Simulation summary

Crystal	Theory	Remark	Absolute thermoelectric power at 300 K [μV/K]
amorphous Cu56Y21Si15Al8	DFT (r2SCAN)	a learned potential made the glass; not converged	2.1